Simulation summary

Crystal  Space group  Method  Hull distance [meV/atom]  ρ [g cm⁻³]
TlMnNpCl$_{6}$  P$\bar{3}$1c, trigonal  r²SCAN+U  56  4.12